Computed values

formula; symmetry; method; result
CrHfS₃; Pna2₁, no. 33; r2SCAN meta-GGA; magnetic moment per formula unit 0.00 μB
lithium orthothioborate; Pnma, no. 62; HSE06+D3; magnetic moment 0.00 μB per formula unit